DFT results

FeAl [P4/mmm], at 300 kelvin by r2SCAN → frequency below which phonons contribute 50% of κ_L 121 cm^-1, frequency below which phonons contribute 90% of κ_L 305 cm^-1
CsSO₃F [P2₁/c] by r2SCAN shifted to the HSE06 gap → index of refraction at 589 nm along a principal axis tilted 57° from a 1.51, refractive index for 589 nm light polarised parallel to the b-axis 1.53, principal index of refraction at λ = 589 nm with vibration direction 29° from c 1.54; vs observed: CsSO3F (phase not stated): refractive index = 1.4755 (at 589 nm, in the basal plane)
CrIr₂ [Cm] by MACE-MPA-0 (machine-learned potential) (remark: without LO-TO splitting) → highest Γ-point phonon frequency 245 cm^-1
Cu₆Si [R-3m] by r2SCAN → volume per atom 11.6 A^3/atom
Pca21 ZrO2(100) on Fm-3m Ni(100) by r2SCAN+rVV10 (remark: an idealized interface; this method failed its lab check) → clamped-ion inverse interface capacitance -0.3 m²/F, interface contribution to EOT (frozen ions) -0.1 Å
amorphous Hf₀.₅₁Al₀.₂Y₀.₁₅La₀.₁₄O₁.₇₆ by r2SCAN+rVV10 (remark: a learned potential made the glass) → electronic dielectric constant 3.95, total static dielectric constant 18.4
KZn4(BO3)3 [P2/c] by HSE06 → unit-cell edge length a 6.952 Å, b 5.004 Å, c lattice constant 12.711 Å, beta 93.86 degrees
NiZn3 [I4/mmm] by SCAN → calculated band gap 0.00 eV